When the Sc-Cu-Au-Al compound ScCuAuAl (F-43m) is calculated with r2SCAN, the elastic constant (C11) is 151 GPa, the elastic constant (C12) is 112 GPa and the elastic constant (C44) is 50.1 GPa. When Mn6O7F5 (P1) is calculated with r²SCAN+U, the volume is 10.6 Å³ per atom. We ran r²SCAN+rVV10 on Sn(110) on top of AgScO2(0001) and found that its shortest distance across is 2.07 Å and its interface dipole is 1.30 eV. We ran optPBE-vdW on Ti2VRh (P4/mmm) and found that its volume is 15.0 Å³ per atom. When rubidium potassium strontium iodide (Rb3K3SrI8) (R-3m) is calculated with r²SCAN+rVV10, the quadrupole coupling size (K) is 0.519 MHz, the highest NQR line (K) is 0.271 MHz, the field gradient Vzz (Sr) is 0.31 ×10²¹ V/m², the field gradient's asymmetry (Sr) is 0.00, the quadrupole coupling size (Sr) is 2.29 MHz and the highest NQR line (Sr) is 0.382 MHz. We ran r2SCAN on yttrium niobium nitride (Y4NbN5) (I4) and found that its permittivity at 633 nm (ε1) is 1.1 and its permittivity at 633 nm (ε2) is 2.3. When lanthanum bismuth selenide (La4BiSe3) (Pmmm) is calculated with phonons alone in r²SCAN, at 300 K, the mean free path of electrons at 300 K in r2SCAN is 5.3 nm. When radium thorium sulfide (Ra3ThS7) (Imm2) is calculated with r²SCAN+rVV10, the energy above hull is 10 meV/atom, the cohesive energy is 4.95 eV/atom, the density is 5.75 g/cm³ and the formation energy with spin-orbit coupling is -1.961 eV/atom. We ran r²SCAN+rVV10 on the Hf-Bi compound HfBi2 (I4/mcm) and found that its quadrupole coupling size (Bi) is 448 MHz and its highest NQR line (Bi) is 71.1 MHz. When holes in BiGaO3 (R3c) is calculated with r²SCAN + SOC, the Seebeck coefficient at 300 K (doping 1e+18 per cm³) is 752 μV/K, the Seebeck coefficient at 300 K (doping 1e+19 per cm³) is 554 μV/K, the Seebeck coefficient at 300 K (doping 1e+20 per cm³) is 358 μV/K and the Seebeck coefficient at 300 K (doping 1e+21 per cm³) is 174 μV/K. We ran r2SCAN on lanthanum rhenium oxide (La3Re2O10) (C2/m) and found that its elastic constant (C11) is 214 GPa, its elastic constant (C12) is 92.5 GPa, its elastic constant (C13) is 94.5 GPa, its elastic constant (C22) is 270 GPa, its elastic constant (C23) is 116 GPa and its elastic constant (C33) is 147 GPa. When Zn(Na) in ordered Rb0.5Na0.5ZnP (P-3m1) is calculated with DD-RSH-CAM, the transition level above valence band (+1/0) is 1.27 eV, the transition level below conduction band (+1/0) is 0.55 eV, the transition level above valence band (0/-1) is 1.28 eV and the transition level below conduction band (0/-1) is 0.54 eV. When the Nb-Ir-Al compound NbIrAl2 (P4/mmm) is calculated with PBEsol, the volume is 14.9 Å³ per atom. We ran r2SCAN on the Ba-Sc-Pt-Ga compound BaScPt2Ga2 (P-3m1) (remark: metallic, and in good metals electrons carry most of the heat) and found that its bulk over shear modulus is 3.49, its longitudinal sound speed is 3.58 km/s, its transverse sound speed is 1.63 km/s, its mean sound speed is 1.84 km/s, its Debye temperature is 196 K and its minimum lattice thermal conductivity is 0.49 W/(m K). We ran mBEEF on calcium rhodium aluminum silicide (CaRhAlSi2) (I-4m2) and found that its volume is 16.9 Å³ per atom. When Nb5Ga2Sb (I4/mcm) is calculated with r2SCAN, the bulk modulus is 179 GPa. When LiDyTe2 (P-3m1) is calculated with r²SCAN+rVV10 (remark: 4f levels left out), the energy above hull is 0.0 meV/atom, the density is 6.27 g/cm³ and the formation energy with spin-orbit coupling is -1.512 eV/atom. We ran HSE06 on CuAg2Al (I4/mmm) (remark: doubtful: it relaxed to a cell whose proportions differ from the given one's by over 8%) and found that its lowest optical phonon at the zone centre (negative if imaginary) is 87.10 cm⁻¹. When the Sc-Hf-Al-Rh compound Sc3HfAl2Rh6 (Immm) is calculated with BLYP (remark: doubtful: it includes the strain energy of another functional's geometry), the energy of mixing from ScHfRh2 and ScAlRh2 in the Fm-3m structure is 10.02 meV/atom. We ran HISS on a neutral P-on-Sb antisite (site 6 of 6) in In2Ga2PSb3 (Cm) (48-atom cell) and found that its calculated gap between filled and empty levels is 0.000 eV. When a (10-12) slab of BiRuSbO6 (P-31c) (top layer 2 O, then 2 O and RuSb) is calculated with r2SCAN, the surface energy is 0.78 J/m². We ran r²SCAN+rVV10 on monolayer MoxW1−xSe2 (x = 0.5) stacked on monolayer PtS2 and found that its binding energy is 16.23 meV/Å², its spacing is 3.456 Å and its interface dipole is -0.103 eV. We ran r2SCAN on the V-Cr-Ni compound V4Cr3Ni (Pmmm) and found that its shear modulus is 78.9 GPa, its Young's modulus is 200 GPa, its Poisson ratio is 0.27, its density is 6.89 g/cm³, its hydrostatic bulk modulus is 146 GPa and its universal anisotropy index is 0.14. We ran r²SCAN + SOC on negative charge carriers (e⁻) in Hf3SiO8 (I-42m) and found that its Seebeck coefficient at 300 K (doping 1e+18 per cm³) is -664 μV/K, its Seebeck coefficient at 300 K (doping 1e+19 per cm³) is -467 μV/K, its Seebeck coefficient at 300 K (doping 1e+20 per cm³) is -276 μV/K and its Seebeck coefficient at 300 K (doping 1e+21 per cm³) is -133 μV/K. When the Zr-Nb-Pd compound ZrNbPd14 (P4/mmm) is calculated with r2SCAN, the field gradient Vzz (Zr) is -1.46 ×10²¹ V/m², the field gradient's asymmetry (Zr) is 0.00, the quadrupole coupling size (Zr) is 6.22 MHz, the highest NQR line (Zr) is 1.87 MHz, the field gradient Vzz (Nb) is -2.61 ×10²¹ V/m² and the field gradient's asymmetry (Nb) is 0.00. We ran r2SCAN on La2Ni4IrSn3 (P-4m2) and found that its site moments (Ir) is 0.43 μB. We ran HSE06 on PbCuAgGeS3Se (P1) and found that its calculated smallest direct gap is 2.356 eV, its hole mass (harmonic mean over directions) is 0.904 m_e, its shear modulus (Hill average) is 11.07 GPa, its Young's modulus (Hill average) is 26.95 GPa, its Poisson's ratio (Hill average) is 0.217 and its longitudinal speed of sound in a polycrystal is 2.347 km/s. We ran r²SCAN+U on strontium manganese oxide (Sr16Mn8O29) (P1) and found that its elastic constant (C11) is 224 GPa, its elastic constant (C12) is 73.2 GPa, its elastic constant (C13) is 72.0 GPa, its elastic constant (C22) is 193 GPa, its elastic constant (C23) is 66.9 GPa and its elastic constant (C33) is 188 GPa. When Ti8IrPd3 (P4/mmm) is calculated with r2SCAN, the states at the Fermi level per eV per atom of its element (Ti 3d) is 0.57, the states at the Fermi level per eV per atom of its element (Ir 5d) is 0.27 and the states at the Fermi level per eV per atom of its element (Pd 4d) is 0.22. When LuSeAt (Pmmn) is calculated with r²SCAN+rVV10, the field gradient Vzz (At) is -34.0 ×10²¹ V/m² and the field gradient's asymmetry (At) is 0.12. When silver zirconium selenide (AgZrSe2) (P-3m1) is calculated with PBEsol, the resistivity times mean free path, ρλ (mean over directions) is 17.33 10⁻¹⁶ Ω m², the resistivity times mean free path, ρλ (in the basal plane) is 12.52 10⁻¹⁶ Ω m², the resistivity times mean free path, ρλ (along c) is 74.85 10⁻¹⁶ Ω m², the Poisson's ratio (Hill average) is 0.361, the longitudinal speed of sound in a polycrystal is 4.149 km/s and the transverse speed of sound in a polycrystal is 1.936 km/s. We ran r²SCAN + SOC on electrons in GeTeSe (Immm) (remark: The undoped crystal's own electrons and holes change the coefficient by 10 μV/K or more up to 10²¹ per cm³ at 300 K, up to 10²¹ at 600 K and up to 10²¹ at 900 K, and the second set's often at heavier doping and lower temperature too. Those values, of which some even have their sign reversed, hang on the overlap, and on giving electrons and holes the same relaxation time. r2SCAN can close a real gap) and found that its Seebeck coefficient at 900 K (doping 1e+18 per cm³) is 4 μV/K, its Seebeck coefficient at 900 K (doping 1e+19 per cm³) is 3 μV/K, its Seebeck coefficient at 900 K (doping 1e+20 per cm³) is 0 μV/K and its Seebeck coefficient at 900 K (doping 1e+21 per cm³) is -33 μV/K.